DFT results

AlBN$_{2}$ (space group P$\bar{4}$m2), biaxially strained by -1% in the (110) plane | DFT (PBEsol) | lattice strain perpendicular to the (110) planes: 0.919 %
Ta2Si (space group I4/mcm), +2% biaxial strain in the (110) plane | DFT (PBEsol) | lattice strain perpendicular to the (110) planes: -1.392 %
layered perovskite Ti$_{3}$La$_{2}$K$_{2}$O$_{10}$, biaxially strained by +1.6% in the (110) plane | DFT (PBE) | lattice strain perpendicular to the (110) planes: -0.738 %